Crystal & Symmetry & Functional & Remark & Result \\
\hline
bismuth scandium telluride BiSc3Te6 & C2/m & r2SCAN+rVV10 & - & unit cell volume (Z = 4) 1254 Å³ \\
chalcopyrite ZnSiAs2 & I-42d & PBEsol & - & unit cell volume (Z = 4) 342.1 Å³ \\
zinc thallium chloride ZnTl2Cl2 & I4/mmm & PBEsol & - & unit cell volume 341.0 Å³; number of formula units Z 2 \\
barium scandium bismuth oxide Ba2ScBiO6 & R-3 & r2SCAN & doubtful & unit cell volume (hexagonal axes, 30 atoms) 442.6 Å³ \\
AlNTi2 MAX phase & - & r2SCAN+rVV10 & - & unit cell volume (8 atoms) 103.8 Å³; volume per atom 12.98 Å³ \\
Mo-Co-Ni compound Mo3Co4Ni5 & P4/mmm & r2SCAN & - & unit cell volume 137.7 Å³; number of formula units Z 1 \\
Mg5SSe5Zn & R3 & r2SCAN & - & unit cell volume (hexagonal axes) 899.6 Å³; number of atoms in the cell 36 \\
Al3AsSb2 & Imm2 & PBEsol & - & unit cell volume (Z = 2) 324.5 Å³ \\
Al5As4InP2 & P1 & MACE-MPA-0 (machine-learned potential) & - & unit cell volume (Z = 1) 279.6 Å³ \\
titanium niobium nitride TiNb5N6 & R32 & OFR2 & - & unit cell volume (hexagonal axes) 380.5 Å³; number of formula units Z 3; volume per atom 10.57 Å³ \\
mercury tantalum sulfide HgTaS2 & P-6m2 & r2SCAN & - & unit cell volume 87.60 Å³; number of atoms in the cell 4 \\
Y2MgVO6 & P21/c & r2SCAN+U & - & unit cell volume (Z = 2) 221.8 Å³ \\
O6PVZn & Cm & MACE-MPA-0 (machine-learned potential) & - & unit cell volume 223.0 Å³; number of atoms in the cell 18; volume per atom 12.39 Å³ \\
AgAlSTe & Cc & PBEsol & - & unit cell volume 398.1 Å³; number of atoms in the cell 16 \\
calcium tungsten fluoride CaWF6 & Fm-3m & PET-MAD-S 1.6 (machine-learned potential) & - & unit cell volume 605.3 Å³; number of atoms in the cell 32; volume per atom 18.92 Å³ \\
S2Se2TiZr & P2/m & HSE06+D3(BJ) & - & unit cell volume 124.8 Å³; number of atoms in the cell 6 \\